Computed values

r2SCAN+rVV10 gives C8H21NO3Se in No. 2 an electron effective mass along a direction 4° from [01−1] of 5.2 mₑ and a m_e* (18° from [100]) of 25 mₑ.
r2SCAN meta-GGA gives a defect pair of an interstitial H atom and an interstitial H atom in β-silicon nitride a metastable (2+/+) double donor level above the valence band of 2.57 eV and a metastable (−/2−) double acceptor level above the valence band of 3.74 eV.
r2SCAN meta-GGA gives TiNb2Al2 in P4/mbm a formation energy of -0.32 eV atom⁻¹.
r2SCAN meta-GGA predicts that Mg2K2Si2O7 in No. 162 (T/K = 600) has a lattice component of thermal conductivity (κ_l) of 3.7 W m-1 K-1, a monoisotopic lattice thermal conductivity of 3.8 W m-1 K-1, a lattice thermal conductivity including grain-boundary scattering (100 nm grains) of 3.3 W m-1 K-1, a lattice thermal diffusivity (D_lat) of 1.1 mm²/s, a constant-volume heat capacity of 3.28 MJ/(m³ K) and a heat-capacity-weighted phonon–phonon linewidth in per cent of frequency of 3.4.
r2SCAN+U gives Fe2Ba3O6(1 0 1) surface in No. 139 (FeO termination above O) a filled surface-state position with respect to the VB maximum of 0.20 eV and a direction-averaged surface stress (tensile positive) of 1.9 N/m.
r2SCAN+rVV10 predicts that non-crystalline HfO2–SiO2 (91 mol% HfO2, 9 mol% SiO2) (remark: a learned potential made the glass) has a vibrational specific heat (harmonic, T = 500 K) of 0.336 J/g·K and a vibrational specific heat (harmonic, T = 600 K) of 0.348 J/g·K.
DFT (PBEsol) predicts that RuTiW4Ta4 in No. 2 has a formation energy of -0.12 eV atom⁻¹.
r2SCAN meta-GGA gives ordered Mg0.5Cd0.5SnP2(1 0 3) surface in No. 82 (remark: may be polar) a surface energy of 0.84 J/m².
r2SCAN meta-GGA predicts that MgCu5Zn2 in Immm has a Cu 3d PDOS at E_F (states/eV/Cu atom) of 0.090 and a Zn 3d PDOS at E_F (states/eV/Zn atom) of 0.007.
DFT (PBEsol) gives PtCoFe2 in No. 187 a calculated bandgap energy of 0.00 eV.
r2SCAN+U gives NiMg7Si4O16 in No. 2 a Si rms displacement from equilibrium along a, ⟨u_a²⟩^(1/2), at 298 K of 0.052 Å, a r.m.s. amplitude of vibration of silicon parallel to the b axis at 298 K of 0.061 Å, a √⟨u_c²⟩ of Si at 298 K of 0.062 Å, an O rms displacement from equilibrium along a, ⟨u_a²⟩^(1/2), at 298 K of 0.066 Å, a r.m.s. amplitude of vibration of oxygen parallel to the b axis at 298 K of 0.072 Å and a √⟨u_c²⟩ of O at 298 K of 0.074 Å.
r2SCAN+rVV10 with HSE06 band edges predicts that a H monovacancy in C10H8CdN6S2 in No. 64 (16g position (0.11, 0.2, 0.06), host decomposition products as atomic reservoirs) has a formation energy (E_F = E_g/2) of 1.78 eV.
r2SCAN meta-GGA predicts that Pt2Nb in No. 191 (under an applied pressure of 12 GPa) has a D(E) averaged from about 0.2 eV below to about 0.2 eV above E_F of 1.104 states/eV per atom and a ⟨v_F⟩ of 4.567 10⁵ m/s.
r2SCAN meta-GGA predicts that Li15Si4 in No. 220 has a Si 3p PDOS at E_F (states/eV/Si atom) of 1.38.
HSE06 hybrid DFT gives the (0001) surface of Au3In3Sn in R-3 (11.3 Å film) a calculated bandgap energy of 0.00 eV.
r2SCAN meta-GGA gives SmCoAsO in P4/nmm a L* (CIELAB colour) of 66, an a* (CIELAB colour) of 2, a CIELAB yellow-blue coordinate b* of 5 and a CIELAB chroma C* of 5.
HSE06 hybrid DFT gives the (11-20) surface of RhAl3 in P63/mmc (4.3 Å film) (remark: doubtful) a D(E) averaged from about 0.2 eV below to about 0.2 eV above E_F of 0.243 states/eV per atom.
HSE06 + spin-orbit coupling gives holes in Ag2SiSe3 in No. 36 a thermoelectric power (TEP) at 900 K with doping of 1e+18 per cubic centimetre of 647 μV/K, a thermoelectric power (TEP) at 900 K with doping of 1e+19 per cubic centimetre of 449 μV/K, a thermoelectric power (TEP) at 900 K with doping of 1e+20 per cubic centimetre of 257 μV/K and a thermoelectric power (TEP) at 900 K with doping of 1e+21 per cubic centimetre of 112 μV/K.
r2SCAN meta-GGA gives Pd6Ti2ZrMg3 in No. 71 a D(E) averaged from about 0.4 eV below to about 0.4 eV above E_F of 0.724 states/eV per atom, a maximum phonon frequency at Γ (simulation cell) of 298.1 cm-1 and an energy relative to the composition-weighted average of MgZrPd2 and MgTiPd2 in their Fm-3m forms of 3.786 meV/atom.
r2SCAN meta-GGA gives WAlLaO6 in No. 149 a NLO coefficient d_powder of 2.84 pm/V, a d_max for E(2ω) ∥ E(ω) of 4.11 pm/V and a Miller's delta of 0.092 pm/V.
MACE-MPA-0 (machine-learned potential) gives PtRuTi4 in No. 123 an elastic constant C44 of 75.01 GPa, a ν_H of 0.330, a longitudinal acoustic velocity (polycrystalline average) of 5.621 km s⁻¹, a transverse wave speed c_T in a polycrystalline solid of 2.832 km s⁻¹ and a Debye temperature Θ_D from the average sound velocity of 378.3 K.
r2SCAN+rVV10 gives Cs3TlBr6 in P21/c a formation energy relative to the convex hull of 44 meV/atom, a cohesive energy per atom of 2.84 eV atom⁻¹, a ρ of 4.34 g/cm^3 and a heat of formation with spin-orbit effects included of -1.470 eV atom⁻¹.
r2SCAN+rVV10 with HSE06 band edges gives Te vacancy in HgTe in P3221 (remark: further charges may be stable) a zero-phonon line (ZPL) for hole capture at q = -2 of 0.60 eV, a relaxation energy for hole capture in charge state -2 of 0.37 eV, a mean phonon energy of the q → q + 1 hole-capture transition with q = -2 of 5 meV, a lower bound on the Huang–Rhys factor S for hole capture in charge state -2 of 68.9 and a classical hole capture barrier from the configuration coordinate diagram (initial charge -2) of 0.04 eV.
r2SCAN+rVV10 predicts that NiVAs in No. 62 has a formation energy of -0.53 eV atom⁻¹.